[PBE-1/2 on Cl 3p, Lu 4f and O 2p] LuOCl (lutetium oxychloride) [No. 166], shells: Cl 3p Lu 4f O 2p: excess of the least direct gap over the band gap in PBE-1/2 on Cl 3p, Lu 4f and O 2p = 0.07 eV